First-principles data

SevenNet-0 (machine-learned potential) predicts that MnZnSi (space group P4/nmm) (remark: not the ground state) has a lowest optical-branch frequency at the BZ center (negative for an imaginary mode) of 61.58 cm-1.
r2SCAN predicts that tetragonal ZrRh2Li (space group P4/mmm) (strained +3.6% in shear between [110] and [001]) has a lowest optical-branch frequency at the BZ center (negative for an imaginary mode) of 119.7 cm-1.